{"formula": "ZnSnPbTe3", "sg": "I4mm, tetragonal", "xc": "r2SCAN", "lattice constant a [Å]": 4.488, "lattice constant c [Å]": 18.38, "density [g/cm³]": 6.943, "mean distance to the nearest neighbour [Å]": 2.857}
{"formula": "TaC2", "sg": "P6/mmm, hexagonal", "case": "in the unit cell of TaB2", "xc": "LDA", "density of states within about 0.2 eV of the Fermi level [states/eV per atom]": 0.468, "mean Fermi velocity [10⁵ m/s]": 8.010}